DFT results

According to r2SCAN meta-GGA, LiCmCu$_{2}$P$_{2}$ (P-3m1) has a site moments (Cm) of 6.74 μB and a site moments (P) of -0.03 μB.

At the r2SCAN meta-GGA level, VFe$_{2}$Ru (F-43m) shows a site moments (V) of -0.96 μB and a site moments (Ru) of 0.78 μB.

At the r2SCAN meta-GGA level, Sr$_{8}$In$_{2}$Ge (C2/m) shows a site moments (In) of -0.05 μB and a site moments (Ge) of -0.10 μB.

According to r2SCAN meta-GGA, TaVMn2 (Pmma) has a site moments (Ta) of -0.30 μB and a site moments (V) of -1.58 μB.

At the r²SCAN+rVV10 level, UH2Cl2 (R-3m) shows a site moments (U) of 1.58 μB.

At the r2SCAN meta-GGA level, V$_{6}$MnIn (Pm-3) shows a site moments (V) of 0.41 μB and a site moments (Mn) of -2.89 μB.

At the r2SCAN meta-GGA level, Ta$_{4}$VMn$_{5}$ (P4/mmm) shows a site moments (V) of -1.89 μB.

At the r2SCAN meta-GGA level, Y$_{4}$TiCo$_{5}$ (P4/mmm) shows a site moments (Ti) of -0.71 μB.

According to r2SCAN meta-GGA, Ba8Ag2Ge (Cm) has a site moments (Ge) of 0.03 μB.

At the r²SCAN+U+rVV10 level, CuTa2F12 (P-1) shows a site moments (Cu) of 0.83 μB.

According to r2SCAN meta-GGA, MnFeIr2 (P4/mmm) has a site moments (Mn) of -3.46 μB, a site moments (Fe) of 3.30 μB and a site moments (Ir) of 0.44 μB.

At the r2SCAN meta-GGA level, CsPuSnF$_{6}$ (P1) shows a site moments (Pu) of 4.33 μB.

According to r²SCAN+U, NiV$_{2}$(NH$_{3}$)$_{2}$O$_{6}$ (Pnma) has a site moments (Ni) of 1.69 μB and a site moments (V) of 0.04 μB.

According to r²SCAN+rVV10, C11H15CuN3O5 (P-1) has a site moments (Cu) of 0.66 μB.

At the r2SCAN meta-GGA level, RbFeZrS$_{3}$ (Cmcm) shows a site moments (Fe) of 2.87 μB and a site moments (Zr) of -0.18 μB.

According to r2SCAN meta-GGA, CeCu2Al5 (Immm) has a site moments (Ce) of 0.96 μB.

According to r²SCAN+rVV10, Na2Bi2PaSe6 (C2/m) has a site moments (Pa) of 0.98 μB.

According to r2SCAN meta-GGA, Hf$_{2}$MnGa$_{6}$ (C2/m) has a site moments (Mn) of 3.00 μB.

At the r²SCAN+U level, Ag$_{5}$CuF$_{8}$ (I-4) shows a site moments (Cu) of 0.77 μB.

At the r2SCAN meta-GGA level, CrNiRuGa (F-43m) shows a site moments (Cr) of 2.45 μB, a site moments (Ni) of 0.65 μB and a site moments (Ru) of -0.09 μB.

According to r2SCAN meta-GGA, CaRhTeO$_{6}$ (P-31c) has a site moments (Rh) of 0.51 μB.

According to r²SCAN+U, Mg2Mn3O8 (R-3m) has a site moments (Mn) of 2.64 μB.

According to r2SCAN meta-GGA, Rb$_{2}$LiPuF$_{6}$ (Fm-3m) has a site moments (Pu) of 4.34 μB.

According to r²SCAN+U, Y2Fe2O7 (Fd-3m) has a site moments (Fe) of 3.61 μB.